Calculated properties

Cu2Ga2STe3 (space group C2), +5.4% shear deformation between [100] and [010]
functional: DFT (r2SCAN)
lowest optical phonon at the zone centre (negative if imaginary): 63.17 cm⁻¹

Ta3Au (space group Pm-3n), keeping the Hf3Au lattice
functional: DFT (r2SCAN)
lowest optical phonon at the zone centre (negative if imaginary): 55.63 cm⁻¹